Q: What does r2SCAN, quasi-harmonic to first order, at constant pressure, with the electrons' part, if any give for pyrophanite (manganese metatitanate) (MnTiO3)?
A: The r2SCAN-calculated heat capacity Cp at 300 K is 98.0 J/(mol K).
In experiments on it, the heat capacity is 100.1 J/(mol K) (298 K).

Q: What does r2SCAN, quasi-harmonic to first order, at constant pressure, with the electrons' part, if any give for hafnon (hafnium(IV) silicate) (HfSiO4)?
A: The r2SCAN-calculated heat capacity Cp at 300 K is 100.2 J/(mol K).

Task: estimate the r2SCAN, quasi-harmonic to first order, at constant pressure, with the electrons' part, if any result for MgTbB5O10 (P2_1/c).
Answer: r2SCAN-calculated heat capacity Cp at 300 K 231 J/(mol K)

Task: estimate the r2SCAN, quasi-harmonic to first order, at constant pressure, with the electrons' part, if any result for Ca3YZn4 intermetallic (Amm2).
Answer: r2SCAN-calculated heat capacity Cp at 300 K 202.4 J/(mol K)